When HfTa2B6 (P6/mmm) is calculated with r²SCAN, the 11 component of the elastic stiffness tensor in Voigt notation is 624 GPa, the 12 component of the elastic stiffness tensor in Voigt notation is 120 GPa, the 13 component of the elastic stiffness tensor in Voigt notation is 183 GPa, the 33 component of the elastic stiffness tensor in Voigt notation is 454 GPa and the 44 component of the elastic stiffness tensor in Voigt notation is 245 GPa. When orthorhombic Al2Fe3 (Fdd2) is calculated with r²SCAN, the g(EF) is 0.48 per eV per atom. When neutral F_i in rhombohedral CrS8Sb3 (R-3m) (24-atom simulation cell) is calculated with rVV10, the largest atomic shift in the host crystal is 0.984 Å. We ran r²SCAN on rhombohedral Ag2CaMg (R-3m) and found that its Fermi-level DOS projected onto Ca 3d orbitals (per eV per Ca atom) is 0.55 and its Fermi-level DOS projected onto Ag 4d orbitals (per eV per Ag atom) is 0.028. We ran r2SCAN+rVV10 with HSE06 band edges on In_i in orthorhombic SrIn2S4 (strontium indium sulfide) (Fddd) (growth conditions most conducive to defect formation) (remark: further charges may be stable) and found that its formation energy in the +3 charge state with the Fermi level at the valence band maximum is -2.75 eV, its formation energy in the +2 charge state with the Fermi level at the valence band maximum is -1.93 eV, its formation energy in the +1 charge state with the Fermi level at the valence band maximum is -1.10 eV and its formation energy in the 0 charge state with the Fermi level at the valence band maximum is 2.07 eV. We ran r2SCAN+rVV10 on monoclinic AuBr7Rb4 (C2/m) and found that its ΔHf is -1.35 eV per atom. When YSc(AsO4)2 (I-4m2) is calculated with r²SCAN, the 11 component of the elastic stiffness tensor in Voigt notation is 254 GPa, the 12 component of the elastic stiffness tensor in Voigt notation is 48.8 GPa, the 13 component of the elastic stiffness tensor in Voigt notation is 103 GPa, the 33 component of the elastic stiffness tensor in Voigt notation is 343 GPa, the 44 component of the elastic stiffness tensor in Voigt notation is 73.7 GPa and the 66 component of the elastic stiffness tensor in Voigt notation is 26.3 GPa. We ran r²SCAN on hexagonal Sc2SeSi2 (P-6m2) and found that its G-modulus is 42 GPa and its elastic modulus (E) is 109 GPa.